Calculated properties

r²SCAN+rVV10 run on C13H13ClO5 in C2 finished: volume of the unit cell (Z = 4) = 1220 Å³, volume per atom = 9.530 Å³
SOGGA run on La3CSb in Pm-3m, #221 finished: unit cell volume (Z = 1) = 132.1 Å³, volume per atom = 26.43 Å³
GGA-PBEsol run on Li2HfF6 in P312 finished: volume of the conventional unit cell = 103.7 Å³, number of atoms in the cell = 9, volume per atom = 11.52 Å³
SevenNet-0+D3(BJ) (machine-learned potential) run on Bi2Te3 in R-3m finished: cell volume V (hexagonal axes, 15 atoms) = 502.4 Å³